First-principles data

Task: estimate the DFT (r2SCAN) result for NbNi15Si4 (#123).
Answer: width of hyperbolic range 0.00 eV and mean interband ε2 from 800 to 2500 nm 52

Task: estimate the DFT (r2SCAN) result for ZrNi4Al2 (P21/m).
Answer: width of hyperbolic range 0.00 eV and mean interband ε2 from 800 to 2500 nm 38

Q: What does DFT (r2SCAN) give for Mg8Bi (#139)?
A: The width of hyperbolic range is 0.00 eV and the mean interband ε2 from 800 to 2500 nm is 65.

Task: estimate the r2SCAN+rVV10 result for LaIn2Bi (#123).
Answer: width of hyperbolic range 0.00 eV and mean interband ε2 from 800 to 2500 nm 44